[PBE+D3(BJ)] In2SeS [R3m], sheet, 3 layers: cleavage energy Ecl = 0.32 J m-2
[r²SCAN] VBe [P4/mmm]: volume per atom = 10.8 A^3/atom
[HSE06] Cs3CdBr5 [I4/mcm]: calculated bandgap = 4.35 eV
[r²SCAN] B2 HfRu [Pm-3m]: electron-phonon resistivity at 300 K = 5.5 uOhm cm